compound & space group & system & theory & remark & result \\
\hline
La2Fe2GaGe2Si & P1 & - & DFT-r2SCAN & - & largest atomic moment 2.76 μB; magnetisation 0.39 T; size of the spin polarisation at Fermi level 15 %; lead of parallel spins over the best other order 5 meV per magnetic atom \\
FeNiPt2 & Pmmm & - & DFT-r2SCAN & - & bulk modulus 224 GPa \\
β-NaFeO2-type cadmium germanium nitride & - & - & DFT-r2SCAN & - & mean static permittivity 11.3; mean polar phonon 72 meV; mean phonon 47 meV \\
hafnon (hafnium orthosilicate) & - & pair made of a silicon vacancy and titanium on the hafnium site (V_Si–Ti_Hf) & DFT-HSE06 & Ti_Hf–v_Si(-4) may not be converged; Ti_Hf–v_Si can rearrange into a lower defect & transition level above valence band (-3/-4) 2.98 eV; transition level below conduction band (-3/-4) 4.26 eV \\
monoclinic NaCdSbTe₃ & P2₁/m & - & r2SCAN+rVV10 & - & field gradient Vzz (Na) -0.26 ×10²¹ V/m²; field gradient's asymmetry (Na) 0.85; quadrupole coupling size (Na) 0.645 MHz; highest NQR line (Na) 0.359 MHz; field gradient Vzz (Cd) -3.59 ×10²¹ V/m²; field gradient's asymmetry (Cd) 0.80 \\
monoclinic Fe₁₆SiC₄ & C2/m & - & DFT-r2SCAN & - & magnetisation 2.13 T; spin polarisation at Fermi level -24 % \\
rhombohedral ZrTe₂ (zirconium(IV) telluride) & R3̄m & - & rVV10 & without LO-TO splitting & highest zone-center phonon frequency 200 cm-1 \\
rhombohedral RbKBaSrI₆ & R3 & - & DD-RSH-CAM & - & calculated band gap 6.56 eV \\